Calculated properties

We ran r²SCAN+rVV10 on As2Rb8Se in Immm and found that its electron effective mass along a is 0.20 m_0, its conduction-band effective mass along c is 0.22 m_0 and its electron effective mass along the b axis is 0.23 m_0. We ran r2SCAN on potassium copper phosphate in P21 and found that its electron effective mass along the b axis is 17 m_0 and its electron effective mass along a is 34 m_0. We ran r²SCAN+U on MgCr2O6 in Amm2 and found that its electron effective mass along a is 1.2 m_0, its electron effective mass along the b axis is 3.9 m_0 and its conduction-band effective mass along c is 17 m_0. When CsNaHfBr6 in P-31c is calculated with r²SCAN+rVV10, the effective mass of conduction electrons within the a–b plane is 4.5 m_0 and the conduction-band effective mass along c is 11 m_0.